Calculated properties

| Formula | Symmetry | Method | Result |
|---|---|---|---|
| rhombohedral Au2GaGe | R3m | r²SCAN | energy above the convex hull 147 meV per atom; cohesion energy 3.36 eV atom⁻¹; density of states at the Fermi level 0.38 per eV per atom; unrenormalized Sommerfeld coefficient γ0 3.60 mJ/(mol K²); crystal density 11.55 g/cm³; spin-orbit-corrected formation energy per atom 0.025 eV atom⁻¹ |
| tetragonal Ca2Cu3GaGe4 | P-4m2 | r²SCAN | energy above the convex hull 21 meV per atom; cohesion energy 3.81 eV atom⁻¹; density of states at the Fermi level 0.22 per eV per atom; unrenormalized Sommerfeld coefficient γ0 5.2 mJ/(mol K²); crystal density 5.93 g/cm³ |
| tetragonal BaAg2Ga2 | P4/nmm | r²SCAN | energy above the convex hull 58 meV per atom; cohesion energy 2.99 eV atom⁻¹; density of states at the Fermi level 0.62 per eV per atom; unrenormalized Sommerfeld coefficient γ0 7.35 mJ/(mol K²); crystal density 6.96 g/cm³ |
| orthorhombic Sc3AsS | Pnma | r²SCAN | energy above the convex hull 31 meV per atom; cohesion energy 5.06 eV atom⁻¹; density of states at the Fermi level 0.62 per eV per atom; unrenormalized Sommerfeld coefficient γ0 7.25 mJ/(mol K²); crystal density 4.19 g/cm³ |
| La2SiBC | P21/m | r²SCAN | energy above the convex hull 67 meV per atom; cohesion energy 5.83 eV atom⁻¹; density of states at the Fermi level 0.55 per eV per atom; unrenormalized Sommerfeld coefficient γ0 6.45 mJ/(mol K²); crystal density 5.49 g/cm³ |
| tetragonal WAlGe | I4mm | r²SCAN | energy above the convex hull 84 meV per atom; cohesion energy 5.16 eV atom⁻¹; density of states at the Fermi level 0.45 per eV per atom; unrenormalized Sommerfeld coefficient γ0 3.18 mJ/(mol K²); crystal density 10.47 g/cm³; spin-orbit-corrected formation energy per atom 0.001 eV atom⁻¹ |
| monoclinic ordered Sc3GeSe0.5S1.5 | C2/m | r²SCAN | energy above the convex hull 21 meV per atom; cohesion energy 5.31 eV atom⁻¹; density of states at the Fermi level 0.30 per eV per atom; unrenormalized Sommerfeld coefficient γ0 4.26 mJ/(mol K²); crystal density 4.23 g/cm³ |
| rhombohedral MgSiB | R3m | r²SCAN | energy above the convex hull 103 meV per atom; cohesion energy 4.24 eV atom⁻¹; density of states at the Fermi level 0.17 per eV per atom; unrenormalized Sommerfeld coefficient γ0 1.23 mJ/(mol K²); crystal density 2.50 g/cm³ |